Simulation summary

NpAc2Rb2S6 (space group C2/m) by r2SCAN+rVV10 → energy above hull 70 meV/atom, cohesive energy 5.03 eV/atom, density 4.75 g/cm³, formation energy with spin-orbit coupling -2.054 eV/atom
MnNb2 (space group I4/mcm) by r²SCAN → largest atomic moment 2.21 μB, magnetisation 0.35 T, size of the spin polarisation at Fermi level 8 %, lead of parallel spins over the best other order 23 meV per magnetic atom
MgSrGe2O6 (space group C2/c) by r²SCAN → field gradient Vzz (Sr) 8.42 ×10²¹ V/m², field gradient's asymmetry (Sr) 0.07, quadrupole coupling size (Sr) 62.1 MHz, highest NQR line (Sr) 10.3 MHz, field gradient Vzz (Mg) -3.09 ×10²¹ V/m², field gradient's asymmetry (Mg) 0.06
Sn2ZnAuBa (space group I-4m2) by r²SCAN → states at the Fermi level per eV per atom of its element (Ba 5d) 0.34, states at the Fermi level per eV per atom of its element (Au 5d) 0.10, states at the Fermi level per eV per atom of its element (Zn 3d) 0.010, states at the Fermi level per eV per atom of its element (Sn 5s) 0.035, states at the Fermi level per eV per atom of its element (Sn 5p) 0.45